Crystal, Symmetry, System, Theory, Result
K₃Gd(PO₄)₂, No. 11, temp. 300 K, DFT (r2SCAN), "lattice thermal conductivity κL in the a direction 0.96 W/m-K; lattice thermal conductivity κl in the b direction 1.4 W/m-K; κL,c 1.2 W/m-K"
silver indium tin telluride (AgInSnTe₄), No. 82, temp. 300 K, r²SCAN+rVV10, "lattice thermal conductivity κL in the a direction 2.1 W/m-K; lattice thermal conductivity κl in the b direction 2.1 W/m-K; κL,c 1.9 W/m-K"
nickel iron rhodium oxide (Ni₂FeRhO₆), No. 146, temp. 600 K, r²SCAN+U, lattice thermal conductivity κL 6.0 W/m-K; phonon thermal conductivity of the isotopically pure crystal 6.1 W/m-K; lattice thermal conductivity including grain-boundary scattering (100 nm grains) 4.5 W/m-K; lattice component of thermal diffusivity 1.6 mm²/s; CV per unit volume 3.88 MJ/(m³ K); anharmonic phonon linewidth as a percentage of phonon frequency (weighted by heat capacity) 3.0
ScCrTeO₆, No. 163, temp. 300 K, r²SCAN+U, lattice thermal conductivity κL 14 W/m-K; phonon thermal conductivity of the isotopically pure crystal 14 W/m-K; lattice thermal conductivity including grain-boundary scattering (100 nm grains) 8.1 W/m-K; lattice component of thermal diffusivity 5.3 mm²/s; CV per unit volume 2.65 MJ/(m³ K); anharmonic phonon linewidth as a percentage of phonon frequency (weighted by heat capacity) 0.85